DFT results

formula; symmetry; theory; remark; net magnetization [μ_B/atom]
Cr3Ni2Rh6; P-1; DFT (r2SCAN); -; 0.00
Ni12Ga3Sn; P4/mmm; DFT (r2SCAN); the magnetic order is undecided; 0.20